HSEsol predicts that TaNb2Mo3 (Cmmm) has a unit cell volume (12 atoms) of 194.1 Å³.
TM gives trigonal Ta₂HfSiC₄ (P3m1) a unit cell volume of 106.4 Å³ and a number of atoms in the cell of 8.
r2SCAN meta-GGA predicts that tetragonal Ni₂PdCu (P4/mmm) has a unit cell volume of 47.76 Å³, a number of atoms in the cell of 4 and a volume per atom of 11.94 Å³.
r2SCAN meta-GGA gives tetragonal Sr₂Pd₂Ag (P4/mbm) a unit cell volume of 246.7 Å³, a number of atoms in the cell of 10 and a volume per atom of 24.67 Å³.
r2SCAN meta-GGA predicts that Au3GaSn (P21/m) has a unit cell volume (10 atoms) of 202.7 Å³.
optB86b-vdW predicts that AuSe2Cl (Cmcm) has a unit cell volume of 366.7 Å³, a number of formula units Z of 4 and a volume per atom of 22.92 Å³.
PBE+D3(BJ) gives trigonal PtMoSe₃Te (P3m1) a unit cell volume of 251.7 Å³ and a number of formula units Z of 2.
DFT-LDA gives monoclinic TiSnS₃Se (Pm) a unit cell volume (Z = 1) of 123.6 Å³.
r2SCAN meta-GGA predicts that trigonal AlGeP (P3m1) has a unit cell volume of 128.2 Å³ and a number of atoms in the cell of 6.
r2SCAN meta-GGA predicts that tetragonal MnRhAl₂ (P4/mmm) has a unit cell volume of 53.64 Å³ and a number of formula units Z of 1.
r2SCAN meta-GGA gives tetragonal YNi₅Al₂ (I4/mmm) a unit cell volume (16 atoms) of 206.8 Å³.
r²SCAN+rVV10 gives TlSe-type KInS₂ (I4/mcm) a unit cell volume of 397.4 Å³ and a number of atoms in the cell of 16.
PET-OMat-S (machine-learned potential) gives cubic perovskite yttrium orthoaluminate a unit cell volume (Z = 1) of 51.18 Å³.
r²SCAN+rVV10 gives monoclinic MnBrCl (C2/m) a unit cell volume (12 atoms) of 294.7 Å³.
DFT (PBEsol) gives orthorhombic In₃PSb₂ (Imm2) a unit cell volume (Z = 2) of 375.3 Å³.
r2SCAN meta-GGA predicts that monoclinic LaInSiS₄ (P2₁) has a unit cell volume (14 atoms) of 373.5 Å³ and a volume per atom of 26.68 Å³.
r²SCAN+D3(BJ)-ATM predicts that orthorhombic NbV₂C (Cmcm) has a unit cell volume (16 atoms) of 188.0 Å³.
DFT (PBEsol) predicts that orthorhombic Al₃As₂Sb (Imm2) has a unit cell volume (12 atoms) of 298.9 Å³.
PET-MAD-S 1.6 (machine-learned potential) predicts that orthorhombic NbWO₄ (Cmmm) has a unit cell volume (12 atoms) of 136.3 Å³.
DFT (PBEsol) predicts that tetragonal HfZrTi₂O₈ (P422) has a unit cell volume (12 atoms) of 123.9 Å³.
r2SCAN meta-GGA gives monoclinic Co₄In₄Sn₂BiSb (Pm) a unit cell volume of 237.3 Å³ and a number of atoms in the cell of 12.
DFT (PBE) predicts that LaSbTe (P4/nmm) has a unit cell volume of 189.1 Å³ and a number of atoms in the cell of 6.
vdW-DF3-opt2 gives hexagonal Cu₂Sn (P6₃/mmc) a unit cell volume of 95.64 Å³ and a number of atoms in the cell of 6.
DFT (PBEsol) predicts that trigonal Ga₂AlPAs₂ (P3m1) has a unit cell volume (Z = 1) of 131.2 Å³.
DFT (PBE) predicts that monoclinic La₂MnRhO₆ (P2₁/c) has a unit cell volume of 249.0 Å³, a number of atoms in the cell of 20 and a volume per atom of 12.45 Å³.
HSE06 hybrid DFT gives rhombohedral In₄AlAsSb₄ (R3m) a unit cell volume (hexagonal axes) of 976.4 Å³ and a number of atoms in the cell of 30.
PBE+D3(BJ) gives TaTiS2Se2 (P3m1) a unit cell volume of 239.0 Å³, a number of atoms in the cell of 12 and a volume per atom of 19.91 Å³.
PBE0 predicts that matlockite-type strontium fluorobromide has a unit cell volume of 132.8 Å³ and a number of atoms in the cell of 6.
PBE+D3 predicts that orthorhombic MgZn₂O₃ (Imm2) has a unit cell volume of 146.1 Å³ and a number of formula units Z of 2.
SevenNet-0 (machine-learned potential) predicts that rhombohedral Nb₂AlC (R3m) has a unit cell volume (hexagonal axes) of 178.1 Å³ and a number of atoms in the cell of 12.
PBE0 gives orthorhombic-II zirconia a unit cell volume (12 atoms) of 120.0 Å³.
DFT (PBE) predicts that orthorhombic Se (selenium) (Pbam) has a unit cell volume (4 atoms) of 102.7 Å³.